Computed values

LuZrNi₄ (F4̄3m, no. 216) by r2SCAN meta-GGA => volume 14.0 Å³ per atom
Li₃ScSb₂ (P3̄m1, no. 164) by r2SCAN meta-GGA => volume 19.7 Å³ per atom